Calculated properties

Cl3Cu (C2/m)
functional: HSE06+D3(BJ)
remark: not the ground state
calculated band gap: 1.31 eV